Simulation summary

Q: What does r²SCAN give for Nb3Ga2 (#127)?
A: The volume-normalised absorption cross-section of a small spherical particle in water over 400–700 nm is 12 μm²/μm³ and the volume-normalised absorption cross-section of a small spherical particle in water over 700–1350 nm is 5.1 μm²/μm³.

Task: estimate the r2SCAN+rVV10 result for Ge2AsS2 (#12).
Answer: ħω_p 2.45 eV, r.m.s. Fermi speed 5.50 ×10⁵ m/s, ρλ 45.6 ×10⁻¹⁶ Ω m², ωp,min 0.45 eV, largest principal value of ωp 3.35 eV and ρλ along the most favorable axis 24.8 ×10⁻¹⁶ Ω m²

Q: What does HSE06 give for CuIn2SbO6 (#146)?
A: The calculated direct gap Eg^dir is 0.56 eV, the calculated energy gap including spin-orbit interaction is 0.46 eV and the calculated lowest direct bandgap including spin-orbit interaction is 0.47 eV.

Task: estimate the PET-OMat-S (machine-learned potential) result for the (1 1 0) surface of Ta8Co (#139) (20.3 Å thick film).
Answer: surface formation energy 2.44 J m⁻²

Q: What does r2SCAN+rVV10 give for PbSnS2 (P-1)?
A: The harmonic mean of the directional hole effective masses is 0.229 m0.

Task: estimate the r²SCAN result for Hf4Ir2In5 (P2/m).
Answer: bulk modulus K 103 GPa

Q: What does r2SCAN + SOC give for electron transport in SmSI-type hafnium nitride chloride?
A: The Seebeck coefficient (1e+18 cm⁻³ doping, 300 K) is -598 uV/K, the Seebeck coefficient (1e+19 cm⁻³ doping, 300 K) is -399 uV/K, the Seebeck coefficient (1e+20 cm⁻³ doping, 300 K) is -202 uV/K and the Seebeck coefficient (1e+21 cm⁻³ doping, 300 K) is -39 uV/K.

Task: estimate the r²SCAN result for TiNbC2 (#166).
Answer: bulk modulus K 287 GPa

Task: estimate the HSE06 result for N_Se in CdZnSe2 (#8) (Wyckoff position 2a (0.67, 0, 0.53)).
Answer: E(0/−1) - E_VBM 0.08 eV and E_CBM - E(0/−1) 1.77 eV

Q: What does r²SCAN give for Sr12Au6Al (#204)?
A: The calculated energy gap including spin-orbit interaction is 0.00 eV.

Q: What does r2SCAN+U give for LuWO4 (#88)?
A: The average spin moment per W atom including induced moments is 1 μB.

Q: What does r²SCAN give for Ta on Zr's site next to interstitial O in monoclinic ZrO2 (P21/c)?
A: The metastable E(0/−1) - E_VBM is 1.16 eV.

Q: What does r2SCAN+rVV10 give for C6H4B2Cl6N2Se (#15)?
A: The absolute value of the nuclear quadrupole coupling constant of nitrogen is 1.59 MHz, the highest N NQR frequency is 1.20 MHz, the main component Vzz of the EFG tensor at Se is -47.1 ×10²¹ V/m² and the (Vxx − Vyy)/Vzz at the Se site is 0.93.

Q: What does HSE06 give for the Li_Al-C_N complex in aluminum nitride (remark: C_N–Li_Al(+3) can rearrange into a lower defect; C_N–Li_Al can rearrange into a lower defect)?
A: The net spin moment at charge +3 is 0 μB.

Task: estimate the HSE06 result for Rb2Cu(H2P2O7)2·2H2O (#2).
Answer: high-frequency dielectric constant 2.26, refractive index 1.50, Δn 0.041, below-bandgap Fresnel reflectance 0.040 and electronic polarizability volume 26.7 Å³ per formula unit

Q: What does r2SCAN+rVV10 give for the Ta5B6(111) (Cmmm)/SrAgP(10-10) (P63/mmc) interface?
A: The shortest film–substrate distance is 1.97 Å and the interface dipole Δ is 0.985 eV.